With DFT (r2SCAN), we obtain for SnAl3In4Mg3SbN12 in P1 a net magnetic moment of 0.00 μB/formula unit. Calculations on NaY(SeO4)2 in I-4 with DFT (r2SCAN) yield a magnetic moment of 0.00 μB per formula unit. With DFT (r2SCAN), we obtain for Fe2CuCsS4 in Cm a net magnetic moment of 0.00 μB per formula unit. Calculations on NiZrGe in Pnma with hybrid DFT (HSE06) yield a net moment of 0.00 μB/formula unit. With DFT (r2SCAN), we obtain for CrY3C3 in Cmcm a total spin moment of 0.59 μB per formula unit. With DFT (r2SCAN), we obtain for Ho9NaSi6O26 in P3 (remark: 4f moments left out) a magnetic moment of 0.00 μB/formula unit. Calculations on YP2O6F in I212121 with DFT (r2SCAN) yield a total spin moment per formula unit of 0.00 μB. With DFT (r2SCAN), we obtain for LaBi7Sc7SbO24 in R3 a net moment of 0.00 μB/formula unit. With DFT (r2SCAN), we obtain for WAgO3 in Pm-3m a magnetic moment of 0.00 μB per formula unit. With hybrid DFT (HSE06), we obtain for TlFe7N2 in P4/mmm (remark: another spin order may be lower) a net moment of 19.50 μB/formula unit. Calculations on FePtPdMn in I-4m2 with DFT-LDA (remark: not the ground state) yield a magnetic moment per formula unit of 7.13 μB. Calculations on AlLaGe in P-6m2 with DFT (r2SCAN) yield a magnetic moment per formula unit of 0.00 μB. Calculations on Ti18Sc17N36 in I-4m2 with DFT (PBEsol) yield a net moment of 0.00 μB/formula unit. With DFT (r2SCAN), we obtain for LiBaMgGaGeN4 in P2/m a magnetic moment of 0.00 μB per formula unit. Calculations on CuFeO(AsO4) in C2/c with DFT (r2SCAN) yield a magnetic moment per formula unit of 0.00 μB. With r²SCAN+rVV10, we obtain for Si2SBr2 in C2/m a magnetic moment of 0.00 μB per formula unit.